Computed values

Compound & Symmetry & Method & Remark & Magnetic moment [μB per formula unit] \\
\hline
tetragonal YRu2P2 & I4/mmm & DFT (LDA) & - & 0.00 \\
monoclinic MgAl2S4 (magnesium thioaluminate) & Pc & r2SCANh & - & 0.00 \\
LiCdBO3 & P-1 & DFT (PBE) & - & 0.00 \\
rhombohedral K3ScBr6 & R-3 & r2SCAN+rVV10 & - & 0.00 \\
NaLuF4 & Cmc21 & r2SCAN+rVV10 & - & 0.00 \\
TiOsP & P-62m & DFT (PBEsol) & - & 0.00 \\
monoclinic Co4Pt5Ni & P2/m & DFT (r2SCAN) & another spin order may be lower & 10.86 \\
hexagonal VPb2 & P6222 & HSE12 & not the ground state & 3.51 \\